Computed values

gallium/AlGaN₂ (000-1) interface by r2SCAN with HSE06 band edges (remark: this method failed its lab check) => barrier height Φ_Bn 1.88 eV, barrier height Φ_Bp 2.30 eV
P6₃/mmc manganese bismuth (10-10) on a Fm-3m lanthanum phosphide (100) substrate by r2SCAN+rVV10 with HSE06 band edges (remark: this method failed a lab check: a barrier's change between two metals on one substrate) => barrier height Φ_Bn -0.43 eV, barrier height Φ_Bp 0.50 eV
I4/mcm Ta₂Ni (110) on a P6₃/mmc lanthanum fluoride selenide (0001) substrate by r2SCAN+rVV10 with HSE06 band edges (remark: this method failed a lab check: a barrier's change between two metals on one substrate) => barrier height Φ_Bn 0.10 eV, barrier height Φ_Bp 2.35 eV
ScGe on SiGe(110) by r2SCAN with HSE06 band edges => barrier height Φ_Bn 0.65 eV, barrier height Φ_Bp 0.39 eV
Fm-3m Ag(100) on P42/mnm MgSb2O6(100) by r2SCAN+rVV10 with HSE06 band edges (remark: this method failed a lab check: a barrier's change between two metals on one substrate) => barrier height Φ_Bn 0.258 eV, barrier height Φ_Bp 3.01 eV
monolayer MoSe2 on Nb2CS2 by r2SCAN+rVV10 with HSE06 band edges (remark: this method failed a lab check: a barrier's change between two contacts, against spectra) => barrier height Φ_Bn 1.66 eV, barrier height Φ_Bp 0.147 eV
Im-3m Nb(100) on Fm-3m GeTe(100) by r2SCAN+rVV10 with HSE06 band edges (remark: this method failed a lab check: a barrier's change between two metals on one substrate) => barrier height Φ_Bn 0.43 eV, barrier height Φ_Bp -0.15 eV
HfC on ZnSe(001) by r2SCAN with HSE06 band edges (remark: this method failed a lab check: a barrier's change between two contacts on one III–V crystal; this method failed a lab check: a barrier's change between two nitrides or other such compounds on Si or Ge) => barrier height Φ_Bn 0.67 eV, barrier height Φ_Bp 1.62 eV
P-6m2 tungsten carbide (11-20) on a P4₂/mbc selenium dioxide (100) substrate by r2SCAN+rVV10 with HSE06 band edges (remark: this method failed a lab check: a barrier's change between two metals on one substrate) => barrier height Φ_Bn 2.24 eV, barrier height Φ_Bp 2.78 eV
C2/m Ta2Te3(20-1) on I-42d AgInS2(101) by r2SCAN+rVV10 with HSE06 band edges (remark: this method failed a lab check: a barrier's change between two metals on one substrate) => barrier height Φ_Bn 0.56 eV, barrier height Φ_Bp 0.89 eV
tantalum pentoxide–monolayer molybdenum disulfide interface by r2SCAN with hybrid band edges (remark: a learned potential made the glass; this method failed its lab check) => band offset CBM(Ta₂O₅) − CBM(MoS₂) 1.16 eV, band offset VBM(MoS₂) − VBM(Ta₂O₅) 2.431 eV
Fd-3m SrPd₂ (111) on a P4₁2₁2 silica (101) substrate by r2SCAN+rVV10 with HSE06 band edges (remark: this method failed a lab check: a barrier's change between two metals on one substrate) => barrier height Φ_Bn 2.97 eV, barrier height Φ_Bp 4.58 eV
Fm-3m Co(111) on P63/mmc BaAgSb(0001) by r2SCAN+rVV10 with HSE06 band edges (remark: this method failed a lab check: a barrier's change between two metals on one substrate) => barrier height Φ_Bn 0.835 eV, barrier height Φ_Bp -0.480 eV
Pm-3m cobalt aluminide (110) on a F-43m titanium cobalt antimonide (110) substrate by r2SCAN+rVV10 with HSE06 band edges (remark: this method failed a lab check: a barrier's change between two metals on one substrate) => barrier height Φ_Bn 0.43 eV, barrier height Φ_Bp 0.97 eV
platinum (001)/sodium tantalate (120) (orthorhombic perovskite type) by r2SCAN+rVV10 with HSE06 band edges => barrier height Φ_Bn 1.26 eV
lead (001)/hafnium silicate (100) (zircon type) by r2SCAN+rVV10 with HSE06 band edges => barrier height Φ_Bn 2.21 eV